GGA-PBE run on orthorhombic Ge1 Si1 Ta1 Zr1 [Pmmm] finished: unit cell volume = 140.8 Å³, number of atoms in the cell = 8
GGA-PBEsol run on monoclinic InGaO3 [C2/m] finished: unit cell volume (20 atoms) = 247.2 Å³, volume per atom = 12.36 Å³
r²SCAN run on Mg2PdGa8 [P4/mmm] finished: unit cell volume = 193.7 Å³, number of atoms in the cell = 11
BLYP run on monoclinic Hg1 I4 Sn1 Tl2 [C2/m] (remark: doubtful: it relaxed to a cell whose proportions differ from the given one's by over 8%) finished: unit cell volume (16 atoms) = 809.6 Å³